FeLiSe₄O₁₀ (Pnc2) was studied in r2SCAN+U, where its mean on site force constant (Li) equals 39 N/m, its mean on site force constant (Fe) equals 215 N/m, its mean on site force constant (Se) equals 498 N/m and its mean on site force constant (O) equals 220 N/m.

ZnCd₂S₃ (Imm2) was studied in DFT (r2SCAN), where its mean on site force constant (Cd) equals 98 N/m, its mean on site force constant (Zn) equals 100 N/m and its mean on site force constant (S) equals 133 N/m.

Within DFT (r2SCAN), GaIrFeHf (F4̄3m) is found to have a mean on site force constant (Hf) of 258 N/m, a mean on site force constant (Fe) of 143 N/m, a mean on site force constant (Ir) of 228 N/m and a mean on site force constant (Ga) of 127 N/m.

Within r2SCAN+U, IrSnCrO₆ (P4₂nm) is found to have a mean on site force constant (Cr) of 337 N/m, a mean on site force constant (Sn) of 389 N/m, a mean on site force constant (Ir) of 695 N/m and a mean on site force constant (O) of 257 N/m.